Computed values

tetragonal Cu2AuAsTe4 [#121], in the unit cell of AgCu2AsTe4 / HSE03 / near-Fermi-level density of states (DOS, window half-width ≈ 0.2 eV): 0.110 states/eV per atom
rhombohedral HgFeLa2O6 [#148] / r2SCAN / near-Fermi-level density of states (DOS, window half-width ≈ 0.2 eV): 0.139 states/eV per atom / spin polarization near EF: 100 % / maximum atom-resolved spin moment: 3.528 μB
tetragonal Au6MnTi [#123] / PBEsol / near-Fermi-level density of states (DOS, window half-width ≈ 0.2 eV): 0.832 states/eV per atom / spin polarization near EF: -7.73 % / maximum atom-resolved spin moment: 4.083 μB
tetragonal Pt3Cr [#139] / PBEsol / near-Fermi-level density of states (DOS, window half-width ≈ 0.2 eV): 1.222 states/eV per atom / spin polarization near EF: 49.49 % / maximum atom-resolved spin moment: 2.424 μB; vs experiment: Pt3Cr (Pm-3m): ordered moment = 2.22 μB (for Cr, 300 K, ordered alloy)
(110)-oriented monoclinic Mo8Nb2Hf surface [#12], film 9.3 angstroms in thickness / vdW-DF3-opt1 / near-Fermi-level density of states (DOS, window half-width ≈ 0.2 eV): 0.995 states/eV per atom
orthorhombic Pd3W [#59] / HSE06 / near-Fermi-level density of states (DOS, window half-width ≈ 0.2 eV): 0.478 states/eV per atom
tetragonal Al2WOF5 [#107] / SOGGA11 (remark: doubtful: the average over energy may be far from the value at the Fermi level itself, and can even change the other way) / near-Fermi-level density of states (DOS, window half-width ≈ 0.2 eV): 0.597 states/eV per atom
tetragonal NbHf2CN2 [#107] / r²SCAN+D3(BJ)-ATM+SOC / near-Fermi-level density of states (DOS, window half-width ≈ 0.2 eV): 0.292 states/eV per atom